First-principles data

## rhombohedral ordered K<sub>0.5</sub>Li<sub>0.5</sub>PbBr<sub>3</sub> (R3)
r2SCAN+rVV10 results
Li–Br nearest-neighbor distance: 2.79 Å
Pb–Br nearest-neighbor distance: 2.98 Å
K–Br nearest-neighbor distance: 3.13 Å